First-principles data

compound & space group & theory & result \\
\hline
trigonal La$_6$Cu$_6$O$_{17}$ & No. 149 & r2SCAN & energy above the hull (EAH) 81 meV per atom; crystal binding energy relative to isolated atoms 5.52 eV per atom; DOS at the Fermi level 0.14 per eV per atom; bare Sommerfeld coefficient 9.9 mJ/(mol K²); calculated density 6.10 g/cm^3 \\
Zr3Pd3Zn2 & P63/mcm & r2SCAN & energy above the hull (EAH) 36 meV per atom; crystal binding energy relative to isolated atoms 4.62 eV per atom; DOS at the Fermi level 0.85 per eV per atom; bare Sommerfeld coefficient 16.08 mJ/(mol K²); calculated density 8.49 g/cm^3 \\
Hf2Mn17 & P1 & r2SCAN & energy above the hull (EAH) 107 meV per atom; crystal binding energy relative to isolated atoms 3.51 eV per atom; DOS at the Fermi level 0.59 per eV per atom; bare Sommerfeld coefficient 26.6 mJ/(mol K²); calculated density 7.69 g/cm^3; DFT+SOC formation energy 0.047 eV per atom \\
CoZnGe & P42/mmc & r2SCAN & energy above the hull (EAH) 73 meV per atom; crystal binding energy relative to isolated atoms 3.37 eV per atom; DOS at the Fermi level 0.53 per eV per atom; bare Sommerfeld coefficient 3.72 mJ/(mol K²); calculated density 7.60 g/cm^3 \\